crystal, space group, functional, result
monoclinic Ba2FeS4, P21/m, r2SCAN+rVV10, cell volume V (14 atoms) 360.4 Å³
rhombohedral ordered HTa0.5Nb0.5S3, R3, PBE+D3(BJ), "unit cell volume (hexagonal axes, 30 atoms) 481.7 Å³; volume per atom 16.06 Å³"
tetragonal Li2CoSnS4, I-42m, r2SCAN+rVV10, volume of the conventional unit cell 328.9 Å³; number of formula units Z 2
orthorhombic Sr2Au2Bi, Immm, r2SCAN+rVV10, cell volume V 280.3 Å³; number of atoms in the cell 10
rhombohedral ordered FeSn0.25Si0.75, R3, DFT (PBE), "unit cell volume (hexagonal axes, 24 atoms) 302.0 Å³; volume per atom 12.58 Å³"
face-centered cubic Ru, -, r2SCAN meta-GGA, unit-cell volume 54.46 Å³; number of atoms in the cell 4
Z-phase TaCrN, -, HISS+SOC, unit-cell volume 64.77 Å³; number of atoms in the cell 6; volume per atom 10.80 Å³
trigonal ordered ZnGeTe0.25Se0.75, P3m1, r2SCAN meta-GGA, cell volume (12 atoms) 244.0 Å³; volume per atom 20.33 Å³
brookite (TiO2), -, HSE06+D3, volume of the unit cell (24 atoms) 249.8 Å³; volume per atom 10.41 Å³
orthorhombic HgPb3Se2Te2, Cmmm, vdW-DF2, volume of the conventional unit cell (Z = 2) 560.7 Å³; volume per atom 35.05 Å³
rhombohedral NaAc2WO6, R-3, r2SCAN+U, cell volume V (hexagonal axes) 421.5 Å³; number of atoms in the cell 30
orthorhombic ordered CdSnS0.5SeTe0.5, Pmm2, PET-MAD-S 1.6 (machine-learned potential), unit cell volume 206.8 Å³; number of atoms in the cell 8
rhombohedral Cd3SnHgSe5, R3m, DFT (PBEsol), "volume of the unit cell (hexagonal axes, Z = 3) 696.2 Å³; volume per atom 23.21 Å³"
trigonal TaTi7N4, P3m1, r2SCAN+SOC, volume of the conventional unit cell (Z = 1) 149.6 Å³
Tl2PbBi2, I4mm, r2SCAN+rVV10, unit cell volume (10 atoms) 307.3 Å³
orthorhombic MgZn2SSe2, Imm2, r2SCAN+D3(BJ)-ATM, unit cell volume (12 atoms) 269.6 Å³
PbCd2SeTe2, Cm, MACE-MPA-0 (machine-learned potential), conventional cell volume 456.2 Å³; number of atoms in the cell 12
hexagonal La4PdCuZn2, P-6m2, r2SCAN+D3(BJ), unit cell volume (8 atoms) 205.5 Å³; volume per atom 25.68 Å³
orthorhombic Be2SbN3, Cmc21, r2SCAN meta-GGA, unit cell volume (Z = 4) 233.0 Å³
orthorhombic YPtGe, Pnma, r2SCAN meta-GGA, conventional cell volume 232.4 Å³; number of formula units Z 4
Ba6Sr2Mg, Cm, DFT (PBEsol), unit cell volume (Z = 2) 938.2 Å³
CrNbCl6, C2, r2SCAN+U+rVV10, unit cell volume (Z = 2) 397.1 Å³
orthorhombic Mn2PAs, Pmc21, PET-OMat-S (machine-learned potential), volume of the conventional unit cell 104.9 Å³; number of formula units Z 2; volume per atom 13.12 Å³
rhombohedral Zn5S4Te, R3m, PBEsol+D3(BJ), unit cell volume (hexagonal axes) 619.7 Å³; number of formula units Z 3; volume per atom 20.66 Å³
tetragonal LiInGeS4, I-4, HSE06 hybrid DFT, volume of the conventional unit cell (14 atoms) 337.2 Å³
Mg2CdHf3N6, P31m, SevenNet-l3i5 (machine-learned potential), volume of the unit cell 156.2 Å³; number of formula units Z 1
hexagonal K2ReH9, P-62m, r2SCAN meta-GGA, unit cell volume (36 atoms) 430.9 Å³; volume per atom 11.97 Å³
tetragonal Ti2CuGe, P4/mmm, HSEsol, conventional cell volume 57.33 Å³; number of formula units Z 1; volume per atom 14.33 Å³
orthorhombic WRuIrRh, Pmmm, AM05, unit cell volume 55.41 Å³; number of atoms in the cell 4
tetragonal Ti2Ag, I4/mmm, EAM (force field), unit cell volume 107.4 Å³; number of atoms in the cell 6; volume per atom 17.90 Å³
monoclinic CaLa2BSn, C2/m, PET-OMAD-S (machine-learned potential), conventional cell volume (Z = 2) 276.7 Å³
TaRe3Al4, P4mm, r2SCAN meta-GGA, unit cell volume (8 atoms) 118.0 Å³